Simulation summary

r²SCAN+rVV10 predicts that triclinic C16H16N2O10Zn (P1) has a K0 of 26 GPa.

r2SCAN gives aurostibite (gold diantimonide) a K0 of 81 GPa.

r2SCAN predicts that Er5Rh2O12 (C2/m) has a K0 of 175 GPa.

r2SCAN gives tetragonal NTaTi (P4/nmm) a K0 of 246 GPa.

PBEsol predicts that Co3Ni5 (I-4m2) has a K0 of 234 GPa.

PET-OMat-S (machine-learned potential) predicts that monoclinic Na2SbScSe4 (P2/m) has a K0 of 39 GPa.

r2SCAN gives hexagonal HfNbNi6 (P-6m2) a K0 of 216 GPa.

r²SCAN+rVV10 gives monoclinic CuF48Ge3S8 (C2/m) a K0 of 19 GPa.

r2SCAN gives trigonal Au4CuHg3Pt4 (P3m1) a K0 of 157 GPa.

r²SCAN+rVV10 gives KSb2Se4 (P-1) a K0 of 21 GPa.

r²SCAN+U predicts that rhombohedral CrFeO8P2 (R3) has a K0 of 161 GPa.

r2SCAN predicts that tetragonal ordered Ni3Sn0.5Ge0.5 (P4/mmm) has a K0 of 199 GPa.

r2SCAN gives tetragonal AsLa4Te7 (P-4m2) a K0 of 58 GPa.

r2SCAN gives triclinic CuGeIn2O6 (P1) a K0 of 167 GPa.

PET-OMat-S (machine-learned potential) predicts that orthorhombic CuRh3Zn4 (Cmcm) has a K0 of 156 GPa.

r2SCAN gives cubic Pd9Te8 (Fm-3m) a K0 of 73 GPa.